tetragonal Sr$_{2}$Cu$_{3}$AuSn$_{4}$ (P$\bar{4}$m2) was studied in DFT-r2SCAN, where its volume-specific absorption cross-section σ$_{abs}$/V of a small sphere in H₂O (400–700 nm) equals 23 μm²/μm³ and its volume-specific absorption cross-section σ$_{abs}$/V of a small sphere in H₂O (700–1350 nm) equals 5.8 μm²/μm³.

L12 titanium trialuminide was studied in DFT-r2SCAN, where its DOS near E$_{F}$ (about ±0.2 eV) equals 0.552 states/eV per atom, its Fermi velocity averaged over the Fermi surface equals 5.416 10⁵ m/s, its direction-averaged Drude plasma frequency equals 6.035 eV and its product of resistivity and electron mean free path, averaged over directions equals 9.447 10⁻¹⁶ Ω m².

Ti2Ni4GaAl (P4/mmm) was studied in DFT-r2SCAN, where its Ga 4p orbital occupancy per atom equals 2.8, its band center ε_4p − E$_{F}$ of occupied Ga states equals -3.70 eV, its Al 3p orbital occupancy per atom equals 2.7 and its band center ε_3p − E$_{F}$ of occupied Al states equals -3.64 eV.

Within DFT-PBEsol, orthorhombic Ge$_{3}$S$_{2}$Se (Cmcm) is found to have a lowest q = 0 optical phonon frequency ν$_{opt}$ (minus sign if imaginary) of -97.23 cm⁻¹.